Calculated properties

At the r2SCAN level, NaTl-type LiZn in Fd-3m shows a θ_D from elastic constants of 364.5 K.
At the PBEsol level, Lu2Si2O7 in C2/m shows a θ_D from elastic constants of 464.8 K.
At the PBEsol level, TaRuRhAl in P4mm shows a θ_D from elastic constants of 388.3 K.
According to PBEsol, K3LiF4 in Pm-3m has a θ_D from elastic constants of 372.0 K.
At the PBEsol level, MgSe in Cmc21 shows a θ_D from elastic constants of 238.3 K.